Simulation summary

Compound & Space group & Theory & Electrons per atom (filled shells, Ga 4s) & Band centre from the valence band top (filled shells, Ga 4s) [eV] & Electrons per atom (filled shells, Ga 4p) & Band centre from the valence band top (filled shells, Ga 4p) [eV] & Electrons per atom (filled shells, V 3d) & Band centre from the valence band top (filled shells, V 3d) [eV] \\
\hline
MgGaVO4 & P4122 & r²SCAN+U & 0.5 & -7.37 & 0.8 & -5.39 & 3.1 & -2.27 \\